{"formula": "CsNaCdSe2", "sg": "I-4m2", "xc": "r²SCAN+rVV10", "average electron effective mass [m_0]": 0.23}
{"formula": "TlP15", "sg": "P-1", "xc": "r²SCAN+rVV10", "mean net atomic charge of Tl from Bader analysis [e]": 0.56, "mean net atomic charge of P from Bader analysis [e]": -0.04}